formula; theory; spin magnetic moment μ_S on the oxygen atom [Bohr magnetons]
CaC2-type KO2; BEEF-vdW; 0.33